Calculated properties

| Formula | Space group | Theory | Remark | Magnetic moment [μB/formula unit] |
|---|---|---|---|---|
| Al2Ge3O9 | #10 | HSE06 | - | 0.00 |
| Li4MnTe4 | #121 | AM05 | another spin order may be lower | 3.00 |
| MgCoGa | #63 | r2SCAN | - | 1.4 |
| Mo2PtCo5 | #38 | r2SCAN | another spin order may be lower | 4.24 |
| copper selenite | #2 | HSE06+D3(BJ) | not the ground state | 1.0 |
| Tl2AgPu3O12 | #166 | r2SCAN+U | - | 1.00 |
| SrZn2Si2O7 | #63 | r2SCAN | - | 0.00 |
| MgHg2Se3 | #44 | r2SCAN+rVV10 | - | 0.00 |
| Cr2CN | #123 | PBE | not the ground state | 3.39 |
| 1T'''-MoS2 | P31m | r2SCAN+rVV10 | - | 0.00 |
| ZrMnO4 | P21/c | PBEsol | - | 0.00 |
| Rh2CrSb | #139 | r2SCAN | - | 0.00 |
| LiVPO5 | #39 | PBEsol | another spin order may be lower | 1.00 |
| Bi3In3Se8 | #166 | r2SCAN+rVV10 | - | 0.00 |
| CaThSe3 | R-3 | rev-vdW-DF2 | - | 0.00 |
| RbYPuBr6 | P-31c | r2SCAN+rVV10 | - | 6.00 |